First-principles data

crystal, space group, theory, result
NiInGaO4, #74, r2SCAN+U, gap slope with pressure 25.5 meV/GPa; theoretical gap slope with log volume -4.83 eV; theoretical least direct gap slope with log volume -4.83 eV; log moment slope with log volume 0.02; hydrostatic bulk modulus 189 GPa
β-Al1.5Ga0.5O3/β-Al0.5Ga1.5O3 on β-Al0.5Ga1.5O3(010), -, a dielectric-dependent hybrid+SOC, electron barrier from the first layer into the second -1.010 eV; theoretical first layer's gap 6.785 eV; theoretical second layer's gap 5.583 eV